Compound, Space group, Functional, Remark, B/G, Longitudinal acoustic velocity [km/s], Transverse sound velocity [km/s], Debye sound velocity v_D [km/s], Debye temperature (Θ_D) [K], Minimum phonon thermal conductivity [W/(m·K)]
La2YAg3, "P4/mmm, tetragonal", DFT (r2SCAN), "metallic, and in good metals electrons carry most of the heat", 3.00, 3.45, 1.66, 1.86, 186, 0.42